{"formula": "In5P4As", "sg": "I-4", "xc": "PBE+D3", "cell volume V [Å³]": 529.2, "number of atoms in the cell": 20}